First-principles data

Ga₃In₂La₃O₁₂ (Ia3̄d); HSE06; computed Eg^dir 4.55 eV
Cr₂BiNa₃S₆ (C2/m); r²SCAN shifted to the HSE06 gap; computed blueshift of the absorption onset from the bandgap 0.22 eV; direct absorption onset at α = 10 μm⁻¹ 3.08 eV; direct absorption coefficient at 589 nm 2.2 per μm; ideal solar cell efficiency for a 0.5 μm thick absorber with direct absorption only 17.6 %
ordered Mg₀.₅Zn₀.₅O (R3̄m), interstitial O; r²SCAN with HSE06 band edges (remark: further charges may be stable); E(0/2-) - E_VBM 3.83 eV; E_CBM - E(0/2-) 0.64 eV
ordered Mg₀.₂₅Hg₀.₇₅S (P4̄3m), In atom occupying a Mg lattice site, on 1 of 4 sublattice sites; r²SCAN+SOC; substitution energy 2.03 eV
TlBr₅ (Cm); r²SCAN+rVV10; E_hull 84 meV atom⁻¹; atomisation energy per atom 1.93 eV atom⁻¹; density 4.81 g cm⁻³; DFT+SOC formation energy -0.270 eV atom⁻¹
Cu₃PdHf₂ (P4mm); r2SCAN; optical dielectric constant (real part, 633 nm) 11; imaginary relative permittivity (2nk) at 633 nm 18
TbBS₃ (Pna2₁); r2SCAN; mean atoms-in-molecules (AIM) basin volume for Tb 16.0 Å³; mean atoms-in-molecules (AIM) basin volume for B 3.9 Å³; mean atoms-in-molecules (AIM) basin volume for S 25.5 Å³
GaInNAs (Pmc2₁); PBEsol; θD from elastic constants 327.5 K
VNbO₅ (P4/nmm); r2SCAN; modulus of rigidity 47.9 GPa; Young's modulus E 123 GPa; Poisson's ratio 0.28; density 3.96 g cm⁻³; bulk modulus 85.5 GPa; A^U 0.90
VSiTe (P4/nmm); r²SCAN+rVV10; Fermi-level density of states g(EF) in the presence of SOC 0.63 per eV per atom
AlHf₄Ge (I422); r2SCAN; modulus of rigidity 85.7 GPa; Young's modulus E 211 GPa; Poisson's ratio 0.23; density 11.5 g cm⁻³; bulk modulus 130 GPa; A^U 0.21
L12 Al₃Gd (210); r2SCAN; surface energy γ 1.17 J m-2
ordered Mg₀.₅Zn₀.₅Se (P3m1), Mg vacancy defect; HSE06; E(-/2-) - E_VBM 1.19 eV; E_CBM - E(-/2-) 1.59 eV
In₂Mg₈Sb (C2/m); r2SCAN; second-order elastic constant C11 71.9 GPa; second-order elastic constant C12 28.3 GPa; second-order elastic constant C13 36.5 GPa; second-order elastic constant C22 70.3 GPa; second-order elastic constant C23 31.4 GPa; second-order elastic constant C33 68.0 GPa
CsAlF₄ (cesium tetrafluoroaluminate) (I4/mcm); r2SCAN; mean atoms-in-molecules (AIM) basin volume for Cs 32.8 Å³; mean atoms-in-molecules (AIM) basin volume for Al 3.1 Å³; mean atoms-in-molecules (AIM) basin volume for F 14.4 Å³
Nd₂TeS₂ (P3̄m1); r²SCAN and r²SCAN+rVV10; static dielectric constant κ 15.2
Y4GeSe3 (I4/mmm); r2SCAN; reflectivity at 450 nm 29 %; reflectivity at 550 nm 29 %; reflectivity at 633 nm 25 %; reflectivity at 650 nm 24 %
Sr4Cu6F19 (I23); r2SCAN; total magnetic moment per atom 0.17 μ_B/atom
BiN3S4Cl4 (P-1); r²SCAN+rVV10; second-order elastic constant C45 0.0 GPa; second-order elastic constant C46 -0.6 GPa; second-order elastic constant C56 -1.3 GPa
MoSeS (P-3m1), S vacancy; r²SCAN+rVV10 with HSE06 band edges; E(0/-) - E_VBM 0.95 eV; E_CBM - E(0/-) 0.32 eV
AuSn (101̄1) grown on MoB (001); r²SCAN+rVV10; work per unit area to separate the interface into two free surfaces 2.24 J m-2; shortest nearest-neighbour distance across the interface 2.46 Å; work function difference (AuSn minus MoB) -0.30 eV
Ba2Au3Ga4Si (P-4m2); r2SCAN; worst-axis ρ0λ 39.8 ×10⁻¹⁶ Ω m²
Ga₂Co₁₅Nd₂ (R3̄m); r2SCAN; plasma frequency 3.10 eV; root-mean-square Fermi velocity 2.71 ×10⁵ m/s; resistivity–mean free path product (ρλ) 18.4 ×10⁻¹⁶ Ω m²; minimum plasma frequency 2.93 eV; max. plasma freq. 3.41 eV; electrical resistivity times electron mean free path (ρ·λ) for transport along the best axis 17.3 ×10⁻¹⁶ Ω m²
Ge (P42/mnm); HSE06; computed Eg^dir 1.56 eV; computed band gap in the presence of spin-orbit coupling 1.55 eV
6H-SiC (0001̄) with a LaNi₃ overlayer; r2SCAN; interfacial energy per unit area (γ_int) 0.79 J m-2
C₂H₄AlCl₄Cu (Pna2₁); r²SCAN+rVV10; E_hull 63 meV atom⁻¹; atomisation energy per atom 3.93 eV atom⁻¹; density 2.21 g cm⁻³
VTlCs₂I₆ (C2/m); HSE06; largest sphere-integrated V moment magnitude 1.99 μB
PdBaSb (I4₁md); r²SCAN+rVV10; ε″ (interband, 0.5 eV) 25; ε″ (interband, 0.75 eV) 19; ε″ (interband, 1 eV) 14; ε″ (interband, 1.25 eV) 11; ε″ (interband, 1.5 eV) 11; ε″ (interband, 2 eV) 7.8
NpRbCs₂F₈ (I4̄m2); r2SCAN; energy separation to the next valence band of the same spin 0.00 eV; energy separation between the spin-up and spin-down valence-band maxima 1.67 eV
Tl₃Si₂₆ (P3̄m1); PBEsol; total magnetic moment per atom 0.00 μ_B/atom
CoSnMgF₆ (P312); PBEsol+DMFT; largest paramagnetic-state d-shell local moment at long times 2.929 μB; largest instantaneous d-shell magnetic moment 2.940 μB
AuCuPt₄ (P4/mmm); r2SCAN; Fermi-level density of states g(EF) in the presence of SOC 0.98 per eV per atom